GGA-PBEsol predicts that MgCd3Ga5 in Fmm2, no. 42 (under +3.6% shear between [100] and [001]) has a density of states within about 0.2 eV of the Fermi level of 0.360 states/eV per atom, an energy relative to the unstrained cell of 1.164 meV/atom and a shear stress of 0.592 GPa.
r²SCAN+rVV10 gives a (1 0 0)-oriented Al2TeSe2 surface in Cc, no. 9 (remark: may be polar) a surface energy of 0.6 J/m2.
GGA-PBEsol gives LaSnSbSe6 in P312, no. 149 a computed band gap of 0.0 eV.
r²SCAN+SOC gives valence-band holes in Ag2GeSeS2 in Cmc21, no. 36 (remark: The undoped crystal's own electrons and holes change the coefficient by 10 μV/K or more up to 10¹⁹ per cm³ at 900 K, and the second set's often at heavier doping and lower temperature too. Those values hang on the gap, and on giving electrons and holes the same relaxation time. r2SCAN usually makes a gap too narrow. HSE06 gives these bands a gap of 1.45 eV) a Seebeck coefficient at 300 K (doping 1e+18 per cm³) of 560 μV/K, a Seebeck coefficient at 300 K (doping 1e+19 per cm³) of 365 μV/K, a Seebeck coefficient at 300 K (doping 1e+20 per cm³) of 190 μV/K and a Seebeck coefficient at 300 K (doping 1e+21 per cm³) of 68 μV/K.
r²SCAN gives Sr3CaMn2O5S2 in I-4m2, no. 119 (at T = 600 K) a median speed (heat carriers along the worst direction) of 2.6 km/s and a median lifetime (heat carriers along the worst direction) of 15 ps.
r²SCAN predicts that NaCuPS4 in I4/mcm, no. 140 has a nearest neighbours (P–S) of 2.05 Å, a nearest neighbours (Cu–S) of 2.31 Å and a nearest neighbours (Na–S) of 3.10 Å.
r²SCAN+rVV10 predicts that InBr3 (indium(III) bromide) in C2/m, no. 12 has an exfoliation energy of 11.6 meV/Å², an exfoliation energy of 57 meV/atom, a layer ionisation energy of 7.63 eV and a layer electron affinity of 4.04 eV.
r²SCAN predicts that Ag8In3 in C2/m, no. 12 (remark: metallic, and in good metals electrons carry most of the heat) has a bulk over shear modulus of 4.24, a longitudinal sound speed of 3.47 km/s, a transverse sound speed of 1.47 km/s, a mean sound speed of 1.66 km/s, a Debye temperature of 187 K and a minimum lattice thermal conductivity of 0.51 W/(m K).